Crystal & Space group & System & Theory & Remark & Result \\
\hline
TiGaAl4 & Cmc21 & - & DFT (r2SCAN) & - & Bader volume averaged over Ti sites 12.0 Å^3; Bader volume averaged over Ga sites 20.4 Å^3; Bader volume averaged over Al sites 15.6 Å^3 \\
CaSc2TiO6 & R3 & lanthanum on the calcium site & r2SCAN with HSE06 band edges & further charges may be stable & (0/+) charge transition level above the VBM 4.18 eV; (0/+) charge transition level below the CBM 1.02 eV \\